First-principles data

r²SCAN with HSE06 band edges run on zinc-blende GeSi, zinc-for-silicon substitution, defect formation energy minimized over growth conditions (remark: further charges may be stable) finished: energy of defect formation with the Fermi level at the gap centre = 1.18 eV
r²SCAN+rVV10 with HSE06 band edges run on BaTe2 (I4/mcm), Sb on Te's site, in the growth that favours it most finished: energy of defect formation with the Fermi level at the gap centre = 1.29 eV
r²SCAN with HSE06 band edges run on Hf₂RuPdBi₂ (No. 122), tellurium-for-bismuth substitution, defect formation energy minimized over growth conditions (remark: further charges may be stable) finished: energy of defect formation with the Fermi level at the gap centre = 0.66 eV
r²SCAN with HSE06 band edges run on Ba₂Cu₂Cd₂S₅ (No. 12), vacant sulfur site, Wyck. 2a, frac. coords. 0 0 0, most defect-favoring growth limit (remark: further charges may be stable) finished: energy of defect formation with the Fermi level at the gap centre = 2.21 eV